monoclinic Ba2GeAs2 (space group P21/c) by DFT (r2SCAN) -> unit cell volume (20 atoms) 636.6 Å³
EuCd2As2 (space group P-3m1) by r²SCAN+rVV10 -> unit-cell volume 123.1 Å³, number of atoms in the cell 5